Within r2SCAN, AlPt$_{4}$Pd$_{3}$ [#139] is found to have a net spin magnetisation including spin-orbit coupling of 0.00 μB per formula unit.